First-principles data

| crystal | space group | functional | number of 5p electrons per tellurium atom in filled states | Te 5p-band center vs. EF (occupied states) [eV] |
|---|---|---|---|---|
| MnTa2Te6 | C2/m | r²SCAN+rVV10 | 4.3 | -2.98 |